Calculations on CoCsF₆Pd [Imma] with r2SCAN+U shifted to the HSE06 gap yield a theoretical absorption onset relative to the band gap of 0.03 eV, a photon energy at which the direct absorption coefficient reaches 10 μm⁻¹ of 2.43 eV, a coefficient of direct absorption for 589 nm light of 5.1 per μm and a maximum theoretical PV efficiency for a 0.5-micrometer-thick absorber (direct absorption only) of 22.6 %. With hybrid DFT (HSE06), we obtain for a substitutional copper impurity at the hafnium site in ordered Hf₀.₅Zr₀.₅O₂ [Cmmm] an emission bandwidth at 300 K for hole capture by a center of charge -3 of 0.69 eV. Calculations on LaPdGe2Si [I4mm] with DFT (r2SCAN) yield a theoretical band gap of 0.0 eV. With DFT (r2SCAN), we obtain for As₂LaNi₂Zr [P3̄m1] a mean Bader charge on lanthanum atoms of 1.50 e, a mean Bader charge on zirconium atoms of 1.68 e, a mean Bader charge on nickel atoms of -0.51 e and a mean Bader charge on arsenic atoms of -1.08 e. With DFT (r2SCAN), we obtain for Ca₂Si₄YZn₄ [Immm] an unscreened Drude plasma energy of 3.68 eV, a lowest unscreened intraband plasma energy over electric-field directions of 2.26 eV, a lowest plasmon energy of 14.38 eV, an absorptance averaged over the solar spectrum in the opaque limit of 52 %, a visible transmittance T_vis at a film thickness of 10 nm of 29 % and a bandwidth of hyperbolic dispersion of 0.00 eV. Calculations on Nb₄Se₁₀W [R3m] with r2SCAN+rVV10 yield a theoretical band-gap energy (incl. SOC) of 0.00 eV. With r2SCAN+rVV10, we obtain for HgSn3SbAs [P21/m] a shear modulus G of 20.6 GPa, an elastic modulus (E) of 54.8 GPa, a Poisson's ratio ν of 0.33, a density ρ of 7.90 g/cm^3, a hydrostatic bulk modulus of 53.8 GPa and a universal anisotropic index of 3.0. With DFT (r2SCAN), we obtain for CoGa₂ [Cmcm] a Co 3d projected DOS at the Fermi level (states/eV per Co atom) of 0.53, a Ga 4s projected DOS at the Fermi level (states/eV per Ga atom) of 0.021 and a Ga 4p projected DOS at the Fermi level (states/eV per Ga atom) of 0.11. Calculations on CuGaScY [F4̄3m] with DFT (r2SCAN) (remark: metallic, and in good metals electrons carry most of the heat) yield a ratio of bulk modulus to shear modulus of 2.03, a longitudinal acoustic velocity of 4.93 km s⁻¹, a transverse elastic wave velocity v_t of 2.69 km s⁻¹, an average elastic wave velocity v_m of 3.00 km s⁻¹, a Debye characteristic temperature of 329 K and a κ_ph,min of 0.78 W/m-K. With DFT-PBEsol, we obtain for LaS₂ (lanthanum disulfide) [C2/m] a static ε_r of 16. Calculations on a CaCu₂F₈Ga(111̄) slab [C2/m] (outermost layer half a plane of Ca, subsurface F) with DFT (r2SCAN) yield a surface formation energy of 0.5 J/m2. With DFT (r2SCAN), we obtain for Li₂TeO₄ (lithium tellurate) [P4₁22] an ordinary refractive index of 1.766 and a refractive index for light polarized along the c axis of 1.798.